Computed values

At the r²SCAN level, Co4N (tetracobalt nitride) in No. 164 shows a net magnetic moment of 0.00 μB/atom.

At the r2SCAN+U level, Cs2PaUO6 in Fm-3m shows a calculated least direct gap of 2.45 eV.

At the LDA level, Pd2AgSn in No. 187 shows a density of states within about 0.2 eV of the Fermi level of 0.367 states/eV per atom and a mean Fermi velocity of 6.601 10⁵ m/s.

At the r²SCAN level, ZrFe4Si2 in Pnnm shows a volume of 13.4 Å³/atom.

According to r2SCAN+rVV10, Tl3TaO4 in No. 173 has a net magnetic moment of 0.00 μB/atom.

At the r²SCAN level, LiCuMnSe2 in No. 43 shows a calculated least direct gap of 1.85 eV.

According to LDA, HfSiO in No. 129 has a density of states within about 0.2 eV of the Fermi level of 0.181 states/eV per atom.

When MgSe (hexagonal, P63mc) at ambient pressure is measured, a = 4.145, c = 6.723 Å. When MgSe (phase not stated) at ambient pressure is measured, the density is 4.21 g/cm³. According to GGA-PBEsol, B4 magnesium selenide (at 6 GPa) has a lattice constant a of 4.098 Å, a lattice constant c of 6.494 Å, a density of 3.632 g/cm³, a mean distance to the nearest neighbour of 2.483 Å, a shortest distance from Se to its first shell of neighbours of 2.483 Å and a longest distance from Se to its first shell of neighbours of 2.494 Å.